First-principles data

Calculations on Ag₂BaTe₂(0 0 1) (#62) (BaTe termination above Ag, from the bulk band edges) with HSE06 hybrid DFT yield a surface ionization energy of 3.8 eV.

Calculations on BiPb₂I (#166) with r2SCAN+rVV10 yield a DOS at the Fermi level (SOC included) of 0.12 per eV per atom.

Calculations on Na2DyIO6 (P21/c) with r2SCAN meta-GGA (remark: 4f levels left out) yield a formation energy relative to the convex hull of 0.0 meV atom⁻¹, a theoretical density of 5.69 g/cm3 and a SOC-corrected formation energy of -1.841 eV per atom.

Calculations on UAg₂Ba₂S₅ (#12) with r2SCAN+rVV10 yield an average volume per atom of 25 Å^3/atom.

Calculations on amorphous Fe69Hf17B14 with r2SCAN meta-GGA (remark: a learned potential made the glass; this method failed its lab check) yield a vibrational contribution to the thermal conductivity at room temperature of 0.60 W/(m·K).

With r2SCAN+rVV10, we obtain for Ge₂Nb₅S₁₀ (#63) an average volume per atom of 19 Å^3/atom.

Calculations on an ultrathin sheet of PtOF₂ (#29) (1-layer) with rVV10 yield a ΔEf of -1.0 eV per atom.

With r2SCAN meta-GGA, we obtain for Zr6Ru5Ir (Immm) a CIELAB lightness of 75, a CIE 1976 a* coordinate of 3, a CIELAB b* of 1 and a C*ab of 3.

With HSE06 hybrid DFT, we obtain for C10H6CuN4O4 (P21/c) a calculated bandgap of 3.7 eV.

With HSE12, we obtain for AlYCO (#166) a lowest optical phonon frequency at Γ (imaginary shown as negative) of 112.2 cm⁻¹.

Calculations on RhNi₂Sr₂ (#71) with r2SCAN meta-GGA yield an ε1 at 633 nm of -0.68 and an imaginary part of the dielectric function at 633 nm of 16.

Calculations on a neutral vacancy on the Ca sublattice (V_Ca) in HfY₂CaP₄ (#10) (supercell of 32 atoms) with r2SCAN meta-GGA yield an average outward displacement of the defect's nearest neighbors of -0.033 Å and a displacement d_max of the most displaced host atom of 0.068 Å.

Calculations on RaLa2Fe2O7 (I4/mmm) with HSE06 hybrid DFT yield a largest sphere-integrated Fe moment magnitude of 3.95 μ_B.

Calculations on Y₅PS₅ (#12) with r2SCAN meta-GGA yield a CIELAB lightness of 35, a CIE 1976 a* coordinate of 2, a CIELAB b* of -22 and a C*ab of 23.

Calculations on ZnFeAl4O8 (F-43m) with r2SCAN+U yield a maximum local moment m_max of 3.31 μ_B, a magnetization of 0.00 T and a FM stabilisation energy against the most favourable competing order of -2 meV per magnetic atom.

Calculations on YSbTe (Pnma) with r2SCAN+rVV10 yield an electron mass parallel to the a-axis of 0.31 mₑ, an electron m* (∥ b) of 0.55 mₑ and an electron effective mass along the c axis of 0.64 mₑ.